DFT results

Compound, Symmetry, Theory, Result
NiRhPt intermetallic, Cm, r2SCAN, energy above the convex hull 38 meV/atom; crystal binding energy relative to isolated atoms 5.31 eV atom⁻¹; electronic density of states at the Fermi level N(E_F) 1.14 per eV per atom; bare electronic specific heat coefficient γ 8.04 mJ/(mol K²); density 14.68 g/cc; E_form (SOC) -0.050 eV atom⁻¹
BaPdIn4 intermetallic, Cmcm, r2SCAN, energy above the convex hull 28 meV/atom; crystal binding energy relative to isolated atoms 3.18 eV atom⁻¹; electronic density of states at the Fermi level N(E_F) 0.38 per eV per atom; bare electronic specific heat coefficient γ 5.40 mJ/(mol K²); density 7.47 g/cc